Simulation summary

r2SCAN meta-GGA gives orthorhombic SrPdIn4 (Cmcm, #63) a rms displacement at 298 K (In, a) of 0.115 Å, a rms displacement at 298 K (In, b) of 0.108 Å and a rms displacement at 298 K (In, c) of 0.125 Å.